DFT results

When YSc₂Rh₃Ni₆ [C2/m, no. 12] is calculated with r2SCAN+rVV10, the cell volume is 328.3 Å³ and the number of atoms in the cell is 24. We ran PBE+D3 on CsCl-type CaHg [Pm-3m] and found that its conventional cell volume is 52.96 Å³, its number of formula units Z is 1 and its volume per atom is 26.48 Å³. When InGaPAs [Pmm2] is calculated with rev-vdW-DF2, the unit cell volume is 100.3 Å³ and the number of atoms in the cell is 4. When inverse spinel NiFe2O4 [Imma] is calculated with RPBE, the unit cell volume (Z = 4) is 299.6 Å³.